Calculated properties

| Crystal | Space group | Functional | Clean-limit coherence length (r2SCAN, with any SOC correction) [nm] | r2SCAN λ⟨ω²⟩ with spin-orbit correction where applied [meV²] | ω_log (r2SCAN, with any SOC correction) [meV] |
|---|---|---|---|---|---|
| cubic Y4BiTe3 | Pm-3m | Eliashberg theory (on r2SCAN's linear response, with PBEsol's spin-orbit correction) | 316 | 75 | 9.1 |